First-principles data

Compound & Symmetry & Functional & Result \\
\hline
Cu$_7$Mn$_{11}$O$_{24}$ & P1, No. 1 & r2SCAN meta-GGA & unit-cell volume 427.6 Å³; number of atoms in the cell 42 \\
LaNi$_2$Ge$_2$ & I4/mmm, No. 139 & DFT (PBEsol) & unit-cell volume 168.8 Å³; number of atoms in the cell 10; volume per atom 16.88 Å³ \\
La$_2$ScBiO$_6$ & Fm$\bar{3}$m, No. 225 & DFT (PBEsol) & unit-cell volume (40 atoms) 603.8 Å³; volume per atom 15.10 Å³ \\
Cu$_2$Au$_4$O$_3$ & R$\bar{3}$m, No. 166 & r2SCAN meta-GGA & unit-cell volume (hexagonal axes) 355.1 Å³; number of formula units Z 3 \\
CsCl-type CoSi & Pm-3m & r2SCAN meta-GGA & unit-cell volume (2 atoms) 21.26 Å³ \\
rhombohedral BiAlO$_3$ & R3c, No. 161 & PET-MAD-S 1.6 (machine-learned potential) & unit-cell volume (hexagonal axes) 332.2 Å³; number of atoms in the cell 30; volume per atom 11.07 Å³ \\
BaU$_2$O$_6$ & Pbcn, No. 60 & r²SCAN+U & unit-cell volume (36 atoms) 605.9 Å³ \\
CsAgTe & Pnma, No. 62 & HSE06+D3 & unit-cell volume 365.2 Å³; number of formula units Z 4 \\
Po$_2$Bi$_2$S & R$\bar{3}$m, No. 166 & HSE06+D3 & unit-cell volume (hexagonal axes) 485.9 Å³; number of formula units Z 3 \\
MgNa$_2$SnS$_4$ & I$\bar{4}$, No. 82 & DFT (PBEsol) & unit-cell volume 402.0 Å³; number of atoms in the cell 16 \\
Pd$_4$Pt$_3$Cu$_4$ & C2/m, No. 12 & r2SCAN meta-GGA & unit-cell volume 306.0 Å³; number of formula units Z 2 \\
KBaCu4O4 & I-4m2 & DFT (PBEsol) & unit-cell volume 320.2 Å³; number of formula units Z 2 \\
CaH2CdO2Cl2 & P3m1 & DFT (PBEsol) & unit-cell volume (8 atoms) 120.5 Å³; volume per atom 15.06 Å³ \\
Pb$_2$MgZnS$_4$ & Pm, No. 6 & HSE06 hybrid DFT & unit-cell volume 222.7 Å³; number of formula units Z 1 \\
Ti$_3$HfO & Pm$\bar{3}$m, No. 221 & HSE06 hybrid DFT & unit-cell volume (5 atoms) 75.09 Å³; volume per atom 15.02 Å³ \\
TaNbC$_2$ & P$\bar{6}$m2, No. 187 & DFT (PBEsol) & unit-cell volume 51.46 Å³; number of atoms in the cell 4; volume per atom 12.86 Å³ \\